Simulation summary

[GGA-PBEsol] tetragonal Na2HgSe2 (I4/mmm, no. 139), (1 1 0) face, 9.0 Å thick film: surface IP = 5.0 eV
[HSE] SrAl2S4 (Fddd), (010) surface, ending in S over Al, from the bulk band edges: surface IP = 7.7 eV